At the r2SCAN level, Pt₃Ag₇ [No. 38] shows an E_hull of 53 meV atom⁻¹, a cohesive energy Ec of 3.71 eV per atom, a D(EF) of 0.29 per eV per atom, a band value of the electronic specific heat coefficient of 6.8 mJ/(mol K²), a mass density of 13.45 g/cm³ and a SOC-corrected formation energy of 0.016 eV per atom.
At the r2SCAN level, MgZrPd2Al2 [P-3m1] shows an E_hull of 109 meV atom⁻¹, a cohesive energy Ec of 4.47 eV per atom, a D(EF) of 0.55 per eV per atom, a band value of the electronic specific heat coefficient of 7.86 mJ/(mol K²) and a mass density of 6.27 g/cm³.
According to r2SCAN, Ca₂YSn₉ [No. 123] has an E_hull of 55 meV atom⁻¹, a cohesive energy Ec of 3.52 eV per atom, a D(EF) of 0.38 per eV per atom, a band value of the electronic specific heat coefficient of 10.8 mJ/(mol K²), a mass density of 6.52 g/cm³ and a SOC-corrected formation energy of -0.378 eV per atom.
According to r2SCAN, V₁₀Fe [No. 12] has an E_hull of 5 meV atom⁻¹, a cohesive energy Ec of 4.70 eV per atom, a D(EF) of 1.12 per eV per atom, a band value of the electronic specific heat coefficient of 29.1 mJ/(mol K²) and a mass density of 6.55 g/cm³.